r²SCAN+rVV10 run on K2TlVSe4 [I-42m] finished: basal-plane hole effective mass = 1.5 mₑ, hole effective mass along the c axis = 0.82 mₑ
r2SCAN run on Am4Pd3Au [Pmm2] finished: minimum Pd–Au interatomic distance = 2.83 Å, nearest-neighbour Pd–Pd distance = 2.83 Å, minimum Am–Pd interatomic distance = 3.02 Å
HSE06 run on IrGe [P213] finished: bulk modulus B = 239 GPa
r2SCAN run on X2 phase yttrium oxyorthosilicate, inner-shell 2p electrons of Si atoms, reference: silicon, in space group 227 finished: BE relative to the VBM = 98.96 eV, XPS binding energy shift = 0.17 eV, initial-state contribution to the core-level shift = -1.95 eV, screening contribution to the core-level shift = 2.11 eV
PBEsol run on HfSiGe2O8 [Cmmm] (remark: without LO-TO splitting) finished: highest phonon wavenumber at q = 0 (without LO–TO splitting) = 849 1/cm
r²SCAN+D4 run on Cs2GaCl5 [I4mm] finished: computed band gap = 4.05 eV
HSE06 run on ordered ScOCl0.5Br0.5, Se substitutional on Br (Se_Br) in a sheet, 1/4 substitution finished: computed width of the largest electronic gap close to E_F = 2.255 eV, computed electronic gap between occupied and empty levels = 1.471 eV, total spin moment m_s of the cell = 1 μB, maximum local spin moment = 0.662 μB
r2SCAN run on Hf3Cu2In3 [P-62m] finished: real part of the dielectric function at 633 nm = 0.30, Im(ε) at 633 nm = 23
HSE06 run on ordered Rb1.5Na0.5CeSe3 [C2/m] finished: computed minimum direct band gap = 2.09 eV, computed E_g (with SOC) = 1.94 eV
r2SCAN run on Ag5Al4 [P-1], (-121) surface finished: work function = 4.55 eV
r²SCAN+rVV10 with HSE06 band edges run on WSeS/Mo0.5W0.5S2 heterobilayer (remark: this method failed a lab check: barrier for holes) finished: valence band discontinuity ΔE_v (positive if higher in the bottom layer) = -0.145 eV
r²SCAN+U run on CoGaTeO6 [P42nm], T/K = 600 finished: phonon frequency below which 50% of the heat is carried for a grain size of 100 nm = 126 1/cm, phonon frequency below which 90% of the heat is carried for a grain size of 100 nm = 267 1/cm
r²SCAN+U run on La3VO6 [Cmc21] finished: absolute difference between majority- and minority-spin VBM energies = 2.61 eV, onset of opposite-spin states above the bottom of the conduction band = 0.35 eV
r2SCAN run on Sc4MgPd5 [P4/mmm] finished: atomic volume = 17.5 Å^3/atom
HSE06 run on AgCuPO4 [Pbca] finished: max. abs. magnetic moment per Cu atom (within atomic spheres) = 0.77 μB
PBEsol run on FeIrB(0 1 0) surface [Fdd2], 9.7 Å thick layer finished: DOS within ~0.2 eV of E_F = 0.660 states/eV per atom, spin polarisation near the Fermi level = -35.31 %, maximum local spin moment = 2.526 μB
r²SCAN+rVV10 run on Ba2AuZnN [P21/m] finished: free-carrier plasma energy without interband screening = 2.73 eV, minimum Drude plasma frequency over polarization directions = 1.85 eV, energy of the lowest-lying plasmon = 1.84 eV, width of the transparent region above the plasmon frequency = 0.00 eV, solar absorptance at zero transmittance = 59 %, luminous transmittance of a 10 nm thick film = 51 %
r2SCAN run on Pt7Cu2 [P-31m] finished: modulus of rigidity (G) = 80.1 GPa, Young's modulus of elasticity = 217 GPa, Poisson ratio (ν) = 0.35, D_calc = 18.9 g/cm3, hydrostatic bulk modulus = 248 GPa, A_U = 0.76
r2SCAN run on vanadium(II) oxide [Pmmn] finished: α_V/3 at room temperature (r2SCAN, full QHA) = 8.4 10⁻⁶/K, absolute ratio of negative- to positive-Grüneisen mode contributions to thermal expansion at room temperature, calculated with r²SCAN = 1 %
HSE06 run on VPd6Au5 [Immm] finished: computed band gap = 0.00 eV
r²SCAN+rVV10 run on NaAc2InTe4 [P2/m] finished: minimum Ac–Te interatomic distance = 3.32 Å, minimum Na–Te interatomic distance = 3.37 Å, minimum In–Te interatomic distance = 3.40 Å
r²SCAN+rVV10 with HSE06 band edges run on Ir(111) on Sn-terminated SrSnO3(010) finished: Φ_Bn = 1.41 eV
r2SCAN run on Ba5Ta2O10 [Cmc21] finished: hole effective mass along the c axis = 10 mₑ
r2SCAN run on La2MgNi16 [R3m] finished: modulus of rigidity (G) = 69.0 GPa, Young's modulus of elasticity = 180 GPa, Poisson ratio (ν) = 0.30, D_calc = 8.36 g/cm3, hydrostatic bulk modulus = 150 GPa, A_U = 0.15
r2SCAN run on Y3Co8 [Im-3m] finished: nearest-neighbour Co–Co distance = 2.43 Å, minimum Y–Co interatomic distance = 2.80 Å
r2SCAN run on MnNi6As [P4/mmm] finished: largest atomic magnetic moment = 3.60 μB, net magnetization = 0.89 T, absolute DOS spin polarization at E_F = 25 %, energy gain of the FM state over the most stable alternative spin configuration = 10 meV per magnetic atom
r2SCAN run on Li4PN3 [Cc] finished: electron effective mass for density of states calculations = 0.59 mₑ, effective density of states at the conduction band edge at room temperature = 1.1e+19 per cm³, energy offset of the second conduction band from the first = 1.25 eV, hole mass = 3.8 mₑ, hole density-of-states effective mass = 10 mₑ, VB effective density of states at room temperature = 8.2e+20 per cm³
r²SCAN+rVV10 run on trirhenium nonabromide [R-3m] finished: ΔE(VB1–VB2) = 0.00 eV
r²SCAN+U run on Rb2PuBr6 [P21/c] finished: minimum Pu–Br interatomic distance = 2.76 Å, minimum Rb–Br interatomic distance = 3.48 Å
HSE06 run on Ag2MnAlS4 [I-4] (remark: doubtful: the average over energy may be far from the value at the Fermi level itself, and can even change the other way) finished: DOS within ~0.4 eV of E_F = 0.270 states/eV per atom
r2SCAN run on La3CuO6 [P2/m] finished: gravimetric heat capacity at constant volume (298 K) = 0.358 J g⁻¹ K⁻¹
HSE06 run on ordered ZnTe0.5Se0.5 [Cm], Te antisite on the Zn site (Te_Zn), on the 2a site, fractional coordinates 0.24, 0, 0.75 finished: charge-state transition level (2−/−) referenced to the VBM = 1.69 eV, charge-state transition level (2−/−) under the CBM = 0.41 eV